Simulation summary

Compound & Symmetry & Functional & Result \\
\hline
AgCs₅Cl₄ & #123 & r²SCAN & unit cell volume 369.2 Å³; number of formula units Z 1 \\
SbSeI & Pnma & MS2 & unit cell volume (12 atoms) 393.8 Å³ \\
AlGa₂P₃ & #21 & GFN1-xTB (tight binding) & unit cell volume 530.6 Å³; number of formula units Z 4 \\
Co6NiTa2V2 & P3m1 & HSE & unit cell volume (11 atoms) 133.2 Å³ \\